Calculated properties

Compound  Symmetry  Theory  Remark  Magnetic moment per formula unit [μB]
MnRh2SeO8  No. 10  r2SCAN  another spin order may be lower  3.01
Tl11Nb8Se16  R3m  r2SCAN+rVV10  -  0.00
yttrium chromium silicide (Y2Cr3Si4)  No. 63  r2SCAN  -  0.00
MnVN2Br2  P-6m2  rev-vdW-DF2  another spin order may be lower  5.3